Computed values

Formula; Symmetry; Theory; Frohlich coupling (hole); Frohlich coupling (electron)
monoclinic indium orthotantalate; -; r2SCAN; 3.3; 2.4
Al3CuAs2Se2; #115; r2SCAN; 0.47; 0.38